DFT results

r²SCAN gives Y2CoNiAl4 (Amm2, #38) a CIELAB lightness L* of 78, a CIE 1976 a* coordinate of 1, a CIELAB yellow-blue coordinate b* of 0.00 and a CIE 1976 a,b chroma of 1.
r²SCAN gives Fe7CoN2 (Fm-3m) a Bader volume averaged over Fe sites of 11.2 Å^3, a Bader volume averaged over Co sites of 13.5 Å^3 and a Bader volume averaged over N sites of 8.2 Å^3.
r²SCAN gives CaCd2IrO6 (P21/c) an EFG Vzz (Ca) of 2.46 ×10²¹ V/m², an asymmetry parameter η of the Ca EFG tensor of 0.86, a magnitude of CQ(Ca) of 2.43 MHz, a max. NQR freq. (Ca) of 0.480 MHz, an EFG Vzz (Cd) of -8.99 ×10²¹ V/m² and an asymmetry parameter η of the Cd EFG tensor of 0.35.
r²SCAN gives ZnGa2STe2Se (P1, #1) a mass density of 5.061 g/cm³, an average nearest-neighbour interatomic distance of 2.426 angstrom, a unit-cell parameter a of 5.763 angstrom, a unit-cell parameter b of 5.832 angstrom, a c lattice constant of 6.863 angstrom and an average distance from Se to its 3 nearest neighbors of 2.468 angstrom.